Simulation summary

When HgZn3S2Se2 in Pm is calculated with HISS, the unit cell volume is 180.0 Å³ and the number of atoms in the cell is 8.